First-principles data

Crystal & Symmetry & Theory & Result \\
\hline
Y(SeO3)F & P-1, triclinic & r2SCAN meta-GGA & cell volume (12 atoms) 196.1 Å³ \\
ruthenium silicide Ru2Si & Pnma, orthorhombic & GGA-PBEsol & cell volume 154.3 Å³; number of atoms in the cell 12 \\
ScO(OH) & I4/m & r2SCAN meta-GGA & cell volume (32 atoms) 384.6 Å³ \\
lithium indium nitride LiInN & P-6m2, hexagonal & r2SCAN meta-GGA & cell volume (12 atoms) 159.4 Å³ \\
strontium rhodium germanide SrRhGe3 & I4mm, tetragonal & r2SCAN meta-GGA & cell volume (Z = 2) 201.1 Å³ \\
Si5C3 & Pm, monoclinic & GFN1-xTB (tight binding) & cell volume 110.2 Å³; number of atoms in the cell 8; volume per atom 13.77 Å³ \\
Ti5Ge3 & P63/mcm & HSEsol & cell volume (16 atoms) 247.0 Å³; volume per atom 15.44 Å³ \\
KLiBi2O4 & C2 & rev-vdW-DF2 & cell volume 280.6 Å³; number of atoms in the cell 16; volume per atom 17.54 Å³ \\
CdFCl & R-3m & r²SCAN+D3(BJ) & cell volume (hexagonal axes) 339.4 Å³; number of atoms in the cell 18; volume per atom 18.85 Å³ \\
Zn2SeTe & P-4m2, tetragonal & Stillinger-Weber (force field) & cell volume (4 atoms) 102.6 Å³ \\
calcium palladium chloride CaPdCl6 & R-3m, rhombohedral & PET-OMat-S+D3(BJ) (machine-learned potential) & cell volume (hexagonal axes, 24 atoms) 677.8 Å³; volume per atom 28.24 Å³ \\
BiMgInBr6 & P-31c & r²SCAN+rVV10 & cell volume (18 atoms) 612.0 Å³ \\